Laboratory data

Task: give the experimental result for YbNiSb (low carrier concentration).
Answer: Sommerfeld coefficient 174.9 mJ/(mol K²)

Q: What Sommerfeld coefficient has been measured for LaNi?
A: 5 mJ/(mol K²).

Q: What Sommerfeld coefficient has been measured for Zr?
A: 2.91 mJ/(mol K²).

Task: give the experimental result for Tl.
Answer: Sommerfeld coefficient 1.52 mJ/(mol K²)

Task: give the experimental result for YB6 (approximate value).
Answer: Sommerfeld coefficient 2.94 mJ/(mol K²)

Q: What Sommerfeld coefficient has been measured for Yb (α)?
A: 3.3 mJ/(mol K²).

Q: What Sommerfeld coefficient has been measured for Ca0.97La0.03MnO3?
A: 2.04 mJ/(mol K²).

Q: What Sommerfeld coefficient has been measured for Yb4As3 (trigonal charge-ordered, low temperature, approximate value)?
A: 200.2 mJ/(mol K²).

Q: What Sommerfeld coefficient has been measured for SmV2Al20 (Fd-3m, CeCr2Al20 type, heavy-fermion ordered state, below transition)?
A: 720 mJ/(mol K²).

Task: give the experimental result for NbB2.
Answer: Sommerfeld coefficient 2.361 mJ/(mol K²)

Task: give the experimental result for Ni.
Answer: Sommerfeld coefficient 7.1 mJ/(mol K²)

Q: What Sommerfeld coefficient has been measured for NbO (ordered defect NaCl type)?
A: 2.48 mJ/(mol K²).

Q: What Sommerfeld coefficient has been measured for ThNi4.5Al0.5 (polycrystal, Haucke compound)?
A: 22.14 mJ/(mol K²).

Task: give the experimental result for YbInCu4.
Answer: Sommerfeld coefficient 49.98 mJ/(mol K²)

Task: give the experimental result for UPd2Al3.
Answer: Sommerfeld coefficient 150 mJ/(mol K²)

Task: give the experimental result for CeSi1.7 (magnetically ordered below 10.9 K).
Answer: Sommerfeld coefficient 75.1 mJ/(mol K²)